DFT results

Task: estimate the r2SCAN result for Eu3BeO5 [Pnma, no. 62].
Answer: E_hull 0.0 meV/atom, E_coh 5.91 eV per atom, DOS at E_F 1.23 per eV per atom, Sommerfeld constant without mass enhancement 26.01 mJ/(mol K²) and calculated density 8.24 g/cm^3

Task: estimate the r2SCAN, harmonic, at constant volume result for La2Pt4In3 [C2/m, no. 12].
Answer: r2SCAN harmonic phonon heat capacity at 298 K 219.6 J/(mol K)

Task: estimate the r2SCAN result for ZrNbGe [Pnma, no. 62].
Answer: E_hull 14 meV/atom, E_coh 6.10 eV per atom, DOS at E_F 0.51 per eV per atom, Sommerfeld constant without mass enhancement 3.63 mJ/(mol K²) and calculated density 7.64 g/cm^3

Task: estimate the r2SCAN result for LaTi4Se8 [R-3m].
Answer: E_hull 29 meV/atom, E_coh 4.81 eV per atom, DOS at E_F 0.53 per eV per atom, Sommerfeld constant without mass enhancement 16.2 mJ/(mol K²) and calculated density 4.90 g/cm^3

Q: What does r2SCAN+rVV10 give for Ti3CTe3 [P21/m, no. 11]?
A: The E_hull is 84 meV/atom, the E_coh is 5.11 eV per atom, the DOS at E_F is 0.37 per eV per atom, the Sommerfeld constant without mass enhancement is 6.16 mJ/(mol K²), the calculated density is 6.25 g/cm^3 and the spin-orbit-corrected formation energy per atom is -0.823 eV per atom.

Q: What does PBEsol+DMFT give for Hf4NbN4 [I4/m, no. 87] (at 5 GPa)?
A: The Sommerfeld constant is 6.993 mJ/(mol K²).

Task: estimate the r2SCAN+rVV10 result for amorphous Si-C-O (23 at.% C and 6 at.% O, balance Si, density 2.424 g/cm³) (remark: a learned potential made the glass).
Answer: vibrational entropy at 300 K 1.88 k_B per atom and phonon zero-point energy 79.2 meV/atom

Task: estimate the r2SCAN+rVV10 result for Ag2In2Se3S [C2].
Answer: vibrational entropy S_vib at T = 50 K 74.4 J/(mol K), vibrational entropy S_vib at T = 100 K 154.4 J/(mol K), vibrational entropy S_vib at T = 200 K 268.0 J/(mol K), vibrational entropy S_vib at T = 298 K 342.4 J/(mol K), vibrational entropy S_vib at T = 600 K 478.4 J/(mol K) and vibrational entropy S_vib at T = 1000 K 579.2 J/(mol K)

Task: estimate the PBEsol+DMFT result for MoPt2Ag [P4/mmm, no. 123].
Answer: Sommerfeld constant 6.304 mJ/(mol K²)

Task: estimate the r2SCAN+rVV10 result for PtSeS [P3m1, no. 156].
Answer: constant-volume heat capacity (Cv, 50 K) 15.0 J/(mol K), constant-volume heat capacity (Cv, 100 K) 38.7 J/(mol K), constant-volume heat capacity (Cv, 200 K) 61.2 J/(mol K), constant-volume heat capacity (Cv, 298 K) 68.1 J/(mol K), constant-volume heat capacity (Cv, 600 K) 73.2 J/(mol K) and constant-volume heat capacity (Cv, 1000 K) 74.1 J/(mol K)

Task: estimate the r2SCAN result for Au2SnGe [R-3m, no. 166].
Answer: E_hull 96 meV/atom, E_coh 3.47 eV per atom, DOS at E_F 0.45 per eV per atom, Sommerfeld constant without mass enhancement 4.20 mJ/(mol K²), calculated density 11.51 g/cm^3 and spin-orbit-corrected formation energy per atom 0.029 eV per atom

Q: What does r2SCAN give for Ba2MnIr3O12 [R-3m]?
A: The E_hull is 53 meV/atom, the E_coh is 5.05 eV per atom, the DOS at E_F is 0.29 per eV per atom, the Sommerfeld constant without mass enhancement is 12.2 mJ/(mol K²), the calculated density is 7.51 g/cm^3 and the spin-orbit-corrected formation energy per atom is -1.576 eV per atom.

Task: estimate the r2SCAN result for Ba3SrZn2W2O12 [R3m].
Answer: vibrational entropy S_vib at T = 50 K 44 J/(mol K), vibrational entropy S_vib at T = 100 K 152 J/(mol K), vibrational entropy S_vib at T = 200 K 344 J/(mol K), vibrational entropy S_vib at T = 298 K 496 J/(mol K), vibrational entropy S_vib at T = 600 K 806 J/(mol K) and vibrational entropy S_vib at T = 1000 K 1050 J/(mol K)

Q: What does r2SCAN give for Au4InSb2 [P-1, no. 2]?
A: The E_hull is 82 meV/atom, the E_coh is 3.05 eV per atom, the DOS at E_F is 0.35 per eV per atom, the Sommerfeld constant without mass enhancement is 5.81 mJ/(mol K²), the calculated density is 11.88 g/cm^3 and the spin-orbit-corrected formation energy per atom is -0.024 eV per atom.

Task: estimate the r2SCAN result for EuMnPO [Pmc21].
Answer: E_hull 216 meV/atom, E_coh 4.60 eV per atom, DOS at E_F 0.73 per eV per atom, Sommerfeld constant without mass enhancement 6.88 mJ/(mol K²) and calculated density 5.24 g/cm^3

Task: estimate the r2SCAN result for amorphous Fe-B-Co (35 at.% B and 25 at.% Co, balance Fe) (remark: a learned potential made the glass).
Answer: vibrational entropy at 300 K 2.57 k_B per atom and phonon zero-point energy 59.4 meV/atom